DFT results

Within PET-OMat-S (machine-learned potential), orthorhombic Rh2Sn3Pb (#42) is found to have a formation energy of -0.31 eV/atom.

Sr2PtZn2 (C2/m) was studied in r²SCAN, where its formation energy equals -0.55 eV/atom.

monoclinic Nb10V7Ge3 (#12) was studied in r²SCAN, where its formation energy equals -0.22 eV/atom.

HfNbCN (I41md) was studied in optB88-vdW, where its formation energy equals -1.28 eV/atom.

Within rev-vdW-DF2, hexagonal Ba3BiN (#194) is found to have a formation energy of -0.95 eV/atom.

tetragonal Pt5PbSi (#123) was studied in r²SCAN, where its formation energy equals -0.42 eV/atom.

A random solid solution of V0.75Ti0.25O2 (#12) was studied in r²SCAN+U, where its formation energy equals -2.66 eV/atom.

Within r²SCAN, orthorhombic Rh6Zn5Ga (#65) is found to have a formation energy of -0.53 eV/atom.

Within GGA-PBEsol, RbCrTeO6 (P312) is found to have a formation energy of -1.54 eV/atom.

Within MS-B86bl, tetragonal SrLa2InN (#123) is found to have a formation energy of -0.75 eV/atom.

Within r²SCAN, tetragonal Sr5O3 (#129) is found to have a formation energy of -2.21 eV/atom.

Within rSCAN, tetragonal Ga5PAs2Sb2 (#119) is found to have a formation energy of -0.33 eV/atom.